Computed values

[r2SCAN+U] double perovskite Ca2NiWO6: energy above the convex hull = 0.0 meV/atom, mass density = 6.05 g/cm3
[DFT (r2SCAN)] cementite-type tricobalt carbide: mass density = 8.69 g/cm3, E_compound − E_competing phases = 234 meV/atom, cohesion energy = 5.21 eV atom⁻¹, density of states at the Fermi level = 0.82 per eV per atom; vs experiment: density = 8.4 g/cm³
[r2SCAN+U] Tl2Mn3F8 (C2/m, #12): conduction-band effective mass = 0.68 mₑ
[DFT (r2SCAN)] monoclinic wolframite scandium orthoniobate, substitutional K on the Sc site, site fraction 1/8: net magnetic moment of the simulation cell (spin only) = 2 μ_B, largest single-site spin moment (m_max) = 0.491 μ_B
[DFT (r2SCAN)] CaNi2RhGa4 (R-3m, #166): imaginary part of the dielectric constant due to interband transitions at 3 eV = 8.1, imaginary part of the dielectric constant due to interband transitions at 5 eV = 8.7
[DFT (r2SCAN)] hexagonal gallium mononitride, substitutional As on the N site neighboring substitutional O on the N site: association energy for (As_N–O_N)⁺² from As_N⁺¹ + O_N⁺¹ (positive = bound) = -0.25 eV, association energy for (As_N–O_N)⁺¹ from As_N⁰ + O_N⁺¹ (positive = bound) = 0.08 eV
[DFT (r2SCAN)] V2PdC (P63/mmc, #194): real part of the relative permittivity at 633 nm = -7.8, ε2 at 633 nm = 29
[DFT (r2SCAN)] RbRhNp2S4 (Cmcm, #63): size of the spin moment per rhodium atom with spin-orbit interaction included = 0.30 μ_B, size of the spin moment per neptunium atom with spin-orbit interaction included = 3.24 μ_B, total spin magnetic moment with spin-orbit coupling = 6.59 μB per formula unit